Calculated properties

Within r2SCAN with HSE06 band edges, the point defect Sb$_{Sn}$ in trigonal Ti$_2$SnO$_6$ in P$\bar{3}$1m is found to have a zero-phonon line for hole capture in charge state -1 of 2.81 eV, a relaxation energy for hole capture in charge state -1 of 0.75 eV, an average vibrational quantum for hole capture by a center of charge -1 of 68 meV, a lower limit of the Huang-Rhys parameter for hole capture at q = -1 of 11.0, a classical energy barrier for hole capture by multiphonon emission at charge -1 of 1.41 eV and a free-to-bound emission peak (radiative hole capture, initial q = -1) of 2.06 eV. Within HSE, the Si$_{Zn}$–Mg$_{Zn}$ center in wurtzite ZnO is found to have a total spin moment for q = +2 of 0 Bohr magnetons. Within QSGW, tetragonal ZnBeSi$_2$N$_4$ in I$\bar{4}$ is found to have a theoretical E$_g$ of 6.36 eV. Within TPSS, orthorhombic NbNiPd in Pmmm (1 + 1 superlattice) is found to have a heat of formation of -0.31 eV/atom. Within r2SCAN with spin-orbit coupling, by independent particles and with the shift to HSE06's gap, CuHgTeI in Pmma (gap: HSE06, wavelength: 589, thickness: 30) is found to have a variation of the optical absorption onset with polarisation (SOC included) of 0.15 eV, an upper limit of solar power conversion efficiency (PCE) for a 30 nm film with SOC included of 10.2 % and an ε$_∞$ (IPA+SOC) of 7.60. Within r²SCAN, layered double perovskite La$_2$CuSnO$_6$ (at 300 K) is found to have an a-axis lattice thermal conductivity of a single 100 nm grain of 2.3 W/(m K), a lattice thermal conductivity along the b axis within a single 100 nm grain of 2.6 W/(m K) and a c-axis lattice thermal conductivity of a single 100 nm grain of 1.5 W/(m K). Within r2SCAN+U, trigonal BaSrNiF$_6$ in P$\bar{3}$1c is found to have a T$_{CW}$ of -0.36 K. Within AM05, trigonal TiNbNi$_2$Zn$_2$ in P$\bar{3}$m1 is found to have a heat of formation of -0.30 eV/atom. The Ca 2p level in cubic Laves phase CaIr$_2$ (reference: calcium, in space group 225) was studied in r²SCAN, where its BE relative to E$_F$ equals 344.53 eV, its ΔBE equals -1.67 eV, its initial-state core-level shift equals -2.51 eV and its final-state screening contribution to the chemical shift equals 0.84 eV. Within r²SCAN, Ca3LaZn4 in P4/mmm is found to have an avg. Bader charge (Ca) of 1.29 e, an avg. Bader charge (La) of 1.11 e and an avg. Bader charge (Zn) of -1.25 e. Within r²SCAN, cubic Nb$_2$VMo in Fm$\bar{3}$m is found to have a lowest zone-center optical phonon frequency (negative if imaginary) of 207.8 cm^-1. Within r2SCAN+rVV10, Cs2IBr in R-3m is found to have a theoretical minimum direct energy gap of 4.43 eV and a theoretical band gap including spin-orbit coupling of 4.13 eV.